DFT results

formula	symmetry	system	theory	result
ordered Sr1.5Ca0.5Pd	C2/m	-	r2SCAN+rVV10	ρλ product along the least favorable axis 46.2 ×10⁻¹⁶ Ω m²
V3O5	P2/c	-	r2SCAN+U	volume magnetization μ_0M 0.71 T
I-42d ZnSnP2 (100)/P4/nmm LaSF (001) junction	-	-	r2SCAN+rVV10	work of separation 0.516 J/m^2; shortest distance across the interface 3.06 Å; potential step due to the interface dipole -0.284 eV
Hf2ZrInC	P4/mmm	-	r2SCAN	absorptive part of the interband relative permittivity at 3 eV 27; absorptive part of the interband relative permittivity at 5 eV 9.5
Ti3VC2N2	R-3m	-	PET-OMat-S (machine-learned potential)	elastic constant C44 186.5 GPa; Poisson's ratio (Voigt–Reuss–Hill average) 0.220; longitudinal wave velocity of the polycrystalline aggregate 9.665 km s⁻¹; speed of sound (shear waves, polycrystal) 5.794 km s⁻¹; θ_D^el 895.7 K
SrLaAgTe3	Cmcm	-	r2SCAN+rVV10	mean energy of the filled tellurium 5s states measured from the valence band edge -10.50 eV; per-atom electron population of the occupied Te(5p) states 4.9; mean energy of the filled tellurium 5p states measured from the valence band edge -1.98 eV
monoclinic HfO2	P2_1/c	O-site vacancy paired with a Sr dopant on a Hf site	HSE06	association energy for E_F = E_v + E_g/2 (positive = bound) 1.98 eV; association energy for n-type limit, E_F = E_c (positive = bound) -0.06 eV
Zr2Mo3Al	R-3m	-	PBEsol	DOS within ~0.2 eV of E_F 0.863 states/eV per atom; Voigt–Reuss–Hill shear modulus 65.59 GPa; Young's modulus (Voigt–Reuss–Hill average) 175.1 GPa; elastic constant C11 286.2 GPa; elastic constant C12 169.1 GPa; elastic constant C13 98.70 GPa
Sc6RhTe2	P-62m	-	r2SCAN	Sc–Rh nearest-neighbor distance 2.67 Å; Sc–Te nearest-neighbor distance 3.01 Å
MnNiAs	P-62m	(11-21) surface, ending in NiAs over Mn	r2SCAN	vacuum work function 4.5 eV
Ta2Nb2Pt	Cm	under uniaxial strain of +3.6% in the [010] direction	PBEsol	DOS within ~0.2 eV of E_F 0.802 states/eV per atom; strain-induced change in total energy 11.24 meV per atom; stress along the uniaxial loading direction (positive for tension) 5.516 GPa
GaMo4Se8	Imm2	-	HSE06	maximum absolute site-projected moment within Mo spheres 0.23 μB